DFT results

Crystal; Space group; System; Theory; Sb Mössbauer isomer shift with respect to InSb [mm/s]; Sb quadrupole coupling constant [mm/s]; zz component of the Sb electric-field-gradient tensor in its principal axis system [×10²¹ V/m²]; (Vxx − Vyy)/Vzz at the Sb site
PdAu2Bi2Sb2; C2/m; 121Sb Mössbauer spectrum; r2SCAN+rVV10; -2.14; -0.78; 1.78; 0.10